ordered MgTe0.75Se0.25 (P-4m2), temperature: 300 K by r2SCAN+rVV10 → cubic anharmonic force as a percentage of the harmonic force at classical thermal displacements 22, percent 4-phonon contribution to τ⁻¹ of heat-carrying phonons 16, percentage of lattice thermal conductivity from wave-like tunnelling 1
SrZr4(AsO4)6 (R-3), temperature: 300 K by DFT-r2SCAN → cubic anharmonic force as a percentage of the harmonic force at classical thermal displacements 14
YScS3 (Pnma), temperature: 600 K by DFT-r2SCAN → cubic anharmonic force as a percentage of the harmonic force at classical thermal displacements 24, percent 4-phonon contribution to τ⁻¹ of heat-carrying phonons 25, percentage of lattice thermal conductivity from wave-like tunnelling 35
ThOTe (P4/nmm), at 300 K by r2SCAN+rVV10 → cubic anharmonic force as a percentage of the harmonic force at classical thermal displacements 12, percent 4-phonon contribution to τ⁻¹ of heat-carrying phonons 7, percentage of lattice thermal conductivity from wave-like tunnelling 3
MgBeSe2 (Cm), temperature: 600 K by DFT-r2SCAN → cubic anharmonic force as a percentage of the harmonic force at classical thermal displacements 27, percent 4-phonon contribution to τ⁻¹ of heat-carrying phonons 16, percentage of lattice thermal conductivity from wave-like tunnelling 2
LSO (Lu2SiO5), temperature: 600 K by DFT-r2SCAN → cubic anharmonic force as a percentage of the harmonic force at classical thermal displacements 19, percent 4-phonon contribution to τ⁻¹ of heat-carrying phonons 14, percentage of lattice thermal conductivity from wave-like tunnelling 28
BaBe2(BO3)2 (Fddd), at 600 K by DFT-r2SCAN → cubic anharmonic force as a percentage of the harmonic force at classical thermal displacements 18, percent 4-phonon contribution to τ⁻¹ of heat-carrying phonons 21, percentage of lattice thermal conductivity from wave-like tunnelling 32
BaInAlTe4 (P4/nbm), at 600 K by r2SCAN+rVV10 → cubic anharmonic force as a percentage of the harmonic force at classical thermal displacements 28, percent 4-phonon contribution to τ⁻¹ of heat-carrying phonons 14, percentage of lattice thermal conductivity from wave-like tunnelling 10